DFT results

[r2SCAN meta-GGA] beta1-AlCu3 in Fm-3m, no. 225, 20 GPa: volume per atom = 10.9 Å³ per atom
[r2SCAN meta-GGA] zirconium vanadium carbide (ZrV2C3) in I4/mmm, no. 139, at the lattice parameters of ZrTa2C3: DOS within ~0.2 eV of E_F = 0.674 states/eV per atom, ħω_p (directional average) = 4.074 eV, bare in-plane plasma frequency ω_p,ab = 4.199 eV, bare c-axis plasma frequency ω_p,c = 3.813 eV, directionally averaged resistivity–mean free path product = 10.11 10⁻¹⁶ Ω m², (ρλ)_ab = 9.595 10⁻¹⁶ Ω m²
[r2SCAN meta-GGA] tantalum tungsten carbide (Ta5W3C8) in R-3m, no. 166: calculated VBM–CBM gap = 0.00 eV
[PET-MAD-S 1.6+D3(BJ) (machine-learned potential)] hafnium zirconium selenide (Hf2ZrSe6) in C2/m, no. 12, atomically thin sheet, layer count 2: cleavage energy = 0.34 J m⁻²
[DFT (PBEsol)] rhombohedral NbKO3 in R3m, no. 160, 6 GPa: lowest ω_opt(Γ) (< 0 if imaginary) = 151.0 cm-1, isotropic average of the lattice thermal conductivity tensor at 300 K = 9.968 W/m·K, κ_ph(300 K) perpendicular to the c axis = 9.862 W/m·K, c-axis phonon thermal conductivity κ_ph at T = 300 K = 10.18 W/m·K, mean κ_lat of the monoisotopic crystal at T = 300 K = 10.02 W/m·K; vs measured: NbKO3 (orthorhombic, Amm2) at ambient pressure: thermal conductivity = 4 W/(m K)
[PET-OMAD-S (machine-learned potential)] TaWSi4 in P4/mmm: ΔE_f = -0.47 eV atom⁻¹
[r2SCAN+rVV10] LiYbF4 in I41/a: calculated density = 6.24 g/cm³, formation energy ΔE_cp relative to the most competing phases = -20 meV/atom, cohesive energy E_c = 5.12 eV atom⁻¹; vs measured: density = 6.09 g/cm³ (single crystal)
[r2SCAN meta-GGA] MoP in P-6m2: bulk resistivity at room temperature = 11.1 μΩ-cm